DFT-r2SCAN gives TiTaWRh in P4mm, tetragonal an average volume of titanium atoms by Bader partitioning of 9.8 Å3, an average volume of tantalum atoms by Bader partitioning of 14.1 Å3, an average volume of tungsten atoms by Bader partitioning of 19.7 Å3 and an average volume of rhodium atoms by Bader partitioning of 19.7 Å3.
r²SCAN+U predicts that Cs2Ac2PuO6 in C2/m has an average volume of cesium atoms by Bader partitioning of 35.7 Å3, an average volume of actinium atoms by Bader partitioning of 23.4 Å3, an average volume of plutonium atoms by Bader partitioning of 17.1 Å3 and an average volume of oxygen atoms by Bader partitioning of 18.1 Å3.
DFT-r2SCAN predicts that Na3Sr2RuO6 in C2/m, monoclinic has an average volume of sodium atoms by Bader partitioning of 8.8 Å3, an average volume of strontium atoms by Bader partitioning of 16.6 Å3, an average volume of ruthenium atoms by Bader partitioning of 10.3 Å3 and an average volume of oxygen atoms by Bader partitioning of 16.3 Å3.
r²SCAN+rVV10 predicts that KLiMgBr4 in P2_1/m, monoclinic has an average volume of potassium atoms by Bader partitioning of 22.5 Å3, an average volume of lithium atoms by Bader partitioning of 4.0 Å3, an average volume of magnesium atoms by Bader partitioning of 6.5 Å3 and an average volume of bromine atoms by Bader partitioning of 43.2 Å3.
r²SCAN+U gives Ca4CoO6 in R-3c, rhombohedral an average volume of calcium atoms by Bader partitioning of 11.5 Å3, an average volume of cobalt atoms by Bader partitioning of 6.7 Å3 and an average volume of oxygen atoms by Bader partitioning of 13.3 Å3.
DFT-r2SCAN predicts that LaSc2Pd in P4/mmm, tetragonal has an average volume of lanthanum atoms by Bader partitioning of 34.4 Å3, an average volume of scandium atoms by Bader partitioning of 15.5 Å3 and an average volume of palladium atoms by Bader partitioning of 30.0 Å3.
DFT-r2SCAN predicts that NbNi3Al2 in P4/mmm, tetragonal has an average volume of niobium atoms by Bader partitioning of 14.4 Å3, an average volume of nickel atoms by Bader partitioning of 16.5 Å3 and an average volume of aluminum atoms by Bader partitioning of 5.5 Å3.
r²SCAN+rVV10 gives NaTl3Sb2Te6 in C2/m, monoclinic an average volume of sodium atoms by Bader partitioning of 9.8 Å3, an average volume of thallium atoms by Bader partitioning of 28.4 Å3, an average volume of antimony atoms by Bader partitioning of 25.6 Å3 and an average volume of tellurium atoms by Bader partitioning of 39.3 Å3.
DFT-r2SCAN gives Pd5Ga2Ge in Pbam, orthorhombic an average volume of palladium atoms by Bader partitioning of 16.3 Å3, an average volume of gallium atoms by Bader partitioning of 12.2 Å3 and an average volume of germanium atoms by Bader partitioning of 12.7 Å3.
DFT-r2SCAN gives Ba4HfTi3O12 in I4mm, tetragonal an average volume of barium atoms by Bader partitioning of 20.8 Å3, an average volume of hafnium atoms by Bader partitioning of 9.7 Å3, an average volume of titanium atoms by Bader partitioning of 7.1 Å3 and an average volume of oxygen atoms by Bader partitioning of 12.6 Å3.
DFT-r2SCAN predicts that MnFeZn2 in Cmmm, orthorhombic has an average volume of manganese atoms by Bader partitioning of 12.3 Å3, an average volume of iron atoms by Bader partitioning of 13.0 Å3 and an average volume of zinc atoms by Bader partitioning of 13.5 Å3.
DFT-r2SCAN predicts that La3Ge3Si2 in Cmcm, orthorhombic has an average volume of lanthanum atoms by Bader partitioning of 23.8 Å3, an average volume of germanium atoms by Bader partitioning of 25.5 Å3 and an average volume of silicon atoms by Bader partitioning of 22.9 Å3.
r²SCAN+rVV10 predicts that LaAcBiN in P4/nmm, tetragonal has an average volume of lanthanum atoms by Bader partitioning of 21.1 Å3, an average volume of actinium atoms by Bader partitioning of 28.6 Å3, an average volume of bismuth atoms by Bader partitioning of 50.1 Å3 and an average volume of nitrogen atoms by Bader partitioning of 16.2 Å3.
DFT-r2SCAN predicts that NiRhCu3 in Cc, monoclinic has an average volume of nickel atoms by Bader partitioning of 11.1 Å3, an average volume of rhodium atoms by Bader partitioning of 14.8 Å3 and an average volume of copper atoms by Bader partitioning of 11.1 Å3.
DFT-r2SCAN predicts that Ba2Zn3GaGe4 in P-4m2, tetragonal has an average volume of barium atoms by Bader partitioning of 25.6 Å3, an average volume of zinc atoms by Bader partitioning of 16.9 Å3, an average volume of gallium atoms by Bader partitioning of 18.9 Å3 and an average volume of germanium atoms by Bader partitioning of 24.5 Å3.
r²SCAN+U gives ScTiV2O6 in R3, rhombohedral an average volume of scandium atoms by Bader partitioning of 8.4 Å3, an average volume of titanium atoms by Bader partitioning of 7.1 Å3, an average volume of vanadium atoms by Bader partitioning of 8.6 Å3 and an average volume of oxygen atoms by Bader partitioning of 12.3 Å3.
DFT-r2SCAN gives RuIr3O8 in Immm, orthorhombic an average volume of ruthenium atoms by Bader partitioning of 10.9 Å3, an average volume of iridium atoms by Bader partitioning of 12.0 Å3 and an average volume of oxygen atoms by Bader partitioning of 10.0 Å3.
DFT-r2SCAN predicts that Ra2YAg5S6 in C2/m, monoclinic has an average volume of silver atoms by Bader partitioning of 20.1 Å3, an average volume of radium atoms by Bader partitioning of 29.6 Å3, an average volume of yttrium atoms by Bader partitioning of 14.9 Å3 and an average volume of sulfur atoms by Bader partitioning of 26.9 Å3.
DFT-r2SCAN gives Au2Zn4Ga in C2/m, monoclinic an average volume of gold atoms by Bader partitioning of 22.8 Å3, an average volume of zinc atoms by Bader partitioning of 13.9 Å3 and an average volume of gallium atoms by Bader partitioning of 14.1 Å3.
DFT-r2SCAN predicts that La5Si2Bi in I4/mcm, tetragonal has an average volume of lanthanum atoms by Bader partitioning of 28.4 Å3, an average volume of silicon atoms by Bader partitioning of 30.3 Å3 and an average volume of bismuth atoms by Bader partitioning of 44.9 Å3.
r²SCAN+rVV10 gives BaPd2Bi2 in P4/nmm, tetragonal an average volume of barium atoms by Bader partitioning of 27.1 Å3, an average volume of palladium atoms by Bader partitioning of 23.3 Å3 and an average volume of bismuth atoms by Bader partitioning of 28.3 Å3.
DFT-r2SCAN predicts that Zr7O8N4 in P-1 has an average volume of zirconium atoms by Bader partitioning of 10.5 Å3, an average volume of oxygen atoms by Bader partitioning of 12.9 Å3 and an average volume of nitrogen atoms by Bader partitioning of 14.4 Å3.
DFT-r2SCAN predicts that Sr2IrPtAl4 in Amm2 has an average volume of strontium atoms by Bader partitioning of 20.4 Å3, an average volume of iridium atoms by Bader partitioning of 41.5 Å3, an average volume of platinum atoms by Bader partitioning of 39.5 Å3 and an average volume of aluminum atoms by Bader partitioning of 14.1 Å3.
DFT-r2SCAN predicts that SrNi2GeAs in I4mm, tetragonal has an average volume of strontium atoms by Bader partitioning of 17.7 Å3, an average volume of nickel atoms by Bader partitioning of 14.2 Å3, an average volume of germanium atoms by Bader partitioning of 20.2 Å3 and an average volume of arsenic atoms by Bader partitioning of 22.2 Å3.